DFT results

Formula  Symmetry  Functional  Absorption of a small sphere in water (400 to 700 nm) [μm²/μm³]  Absorption of a small sphere in water (700 to 1350 nm) [μm²/μm³]
orthorhombic Ca1 La1 Pd1 Pt1  Amm2  DFT (r2SCAN)  17  7.7
Sr2PdZn4Si3  P-4m2  DFT (r2SCAN)  11  7.9